We ran r2SCAN+U and HSE06 on B1 Bi1 Ni2 O10 P2 [P21/m] and found that its clamped-ion dielectric permittivity ε(∞) is 3.45, its ionic dielectric constant is 8.23, its index of refraction is 1.86, its refractive index anisotropy (Δn) is 0.053, its electronic zero-frequency reflectivity R(0) is 0.090 and its clamped-ion polarisability is 18.5 Å³ per formula unit.
When NaGaSTe [Cc] is calculated with DFT (PBEsol) (remark: without LO-TO splitting), the highest optical phonon frequency at Γ is 353 cm^-1.